Y5Co2O12 (P1) by r2SCAN+U => largest magnetic moment from the spin density integrated over an atomic sphere 1.50 Bohr magnetons